DFT results

compound	symmetry	functional	result
monoclinic RbGaH	C2/m	SevenNet-l3i5+D3(BJ) (machine-learned potential)	cell volume V (Z = 4) 275.5 Å³
cuprite (Cu2O)	-	r²SCAN	cell volume V 76.56 Å³; number of formula units Z 2
tetragonal BeCaSnSiP4	I-4	PBEsol	cell volume V (Z = 2) 349.0 Å³
hexagonal TiAl	P-6m2	EAM (force field)	cell volume V 33.16 Å³; number of atoms in the cell 2